layered perovskite In2La2BaO7, neutral O vacancy (V_O), 4g site at (0.3, 0.7, 0), under O-rich conditions / r2SCAN / unrelaxed formation energy 4.95 eV / change of net moment 0.0 μB
amorphous Si3N4 on InAlAs2 / r2SCAN (remark: a learned potential made the glass; this method failed its lab check) / insulator density 2.773 g/cm³ / insulator's optical permittivity 3.871
Ga3CrTi4 [I4/mmm] / SOGGA (remark: doubtful: it includes the strain energy of another functional's geometry) / formation energy -0.40 eV per atom
Ru2Y5O12 [C2/m], neutral O vacancy (V_O), Wyckoff position 4i (-0.0, 0, 0.31), O-rich limit / r2SCAN / unrelaxed formation energy 4.06 eV / change of net moment 0.0 μB
Ba2AuSi [R3m], (11-20) surface, 4.4 Å film / HSE06 / work function 2.45 eV
Mg8La [I4/mmm] / r2SCAN / volume 24.7 Å³ per atom
VAg3O4 [C2/c], at the r2SCAN geometry / r²SCANh / calculated least direct gap 2.24 eV
AuIrSc4 [P4/mmm] / r2SCAN (remark: doubtful: a missing or small moment may come from starting with too little spin, or none) / largest spin moment on one atom 0.000 μB
K2VO6P [P2_1/c] / HSE06 / electronic permittivity 2.44 / refractive index 1.56 / birefringence 0.046 / reflectance below the gap 0.048 / electronic polarisability 12.5 Å³ per formula unit
Hf2NiN2 [P-3m1] / r2SCAN / volume 14.2 Å³ per atom
GeS2 [I-42d], -1.5% isotropic strain within the (001) plane / HSE06 / strain normal to the (001) plane 1.565 %
amorphous Zr52Y48 oxide / r²SCAN+rVV10 (remark: a learned potential made the glass) / electronic dielectric constant 4.27 / static dielectric constant 20.6